InGaSn (Fmmm) by DFT (r2SCAN) (remark: elastically unstable) → single-crystal elastic constant C11 55.9 GPa, single-crystal elastic constant C12 46.4 GPa, single-crystal elastic constant C13 47.7 GPa, single-crystal elastic constant C22 49.2 GPa, single-crystal elastic constant C23 41.3 GPa, single-crystal elastic constant C33 59.5 GPa
ScMoAl2 (Immm) by DFT (r2SCAN) → single-crystal elastic constant C11 180 GPa, single-crystal elastic constant C12 108 GPa, single-crystal elastic constant C13 111 GPa, single-crystal elastic constant C22 218 GPa, single-crystal elastic constant C23 68.0 GPa, single-crystal elastic constant C33 191 GPa
Rb₄BeO₃ (No. 2) by DFT (r2SCAN) → single-crystal elastic constant C24 10.8 GPa, single-crystal elastic constant C25 0.5 GPa, single-crystal elastic constant C26 -1.6 GPa, single-crystal elastic constant C34 -0.3 GPa, single-crystal elastic constant C35 -0.4 GPa, single-crystal elastic constant C36 -4.9 GPa
C18H12O14Yb2 (P-1) by r2SCAN+rVV10 → single-crystal elastic constant C45 -4.4 GPa, single-crystal elastic constant C46 1.4 GPa, single-crystal elastic constant C56 -1.5 GPa
In2GaF5 (C2/c) by r2SCAN+rVV10 → single-crystal elastic constant C11 22.7 GPa, single-crystal elastic constant C12 14.2 GPa, single-crystal elastic constant C13 24.1 GPa, single-crystal elastic constant C22 38.7 GPa, single-crystal elastic constant C23 7.2 GPa, single-crystal elastic constant C33 47.7 GPa
Mn₂Pd₆Sb (No. 12) by DFT (r2SCAN) → single-crystal elastic constant C46 -6.2 GPa
BaSbSe₂F (No. 2) by r2SCAN+rVV10 → single-crystal elastic constant C11 70.7 GPa, single-crystal elastic constant C12 10.1 GPa, single-crystal elastic constant C13 18.1 GPa, single-crystal elastic constant C22 54.5 GPa, single-crystal elastic constant C23 18.7 GPa, single-crystal elastic constant C33 37.4 GPa
CuGa4 (Cmcm) by DFT (r2SCAN) → single-crystal elastic constant C11 133 GPa, single-crystal elastic constant C12 57.9 GPa, single-crystal elastic constant C13 48.5 GPa, single-crystal elastic constant C22 81.2 GPa, single-crystal elastic constant C23 73.9 GPa, single-crystal elastic constant C33 113 GPa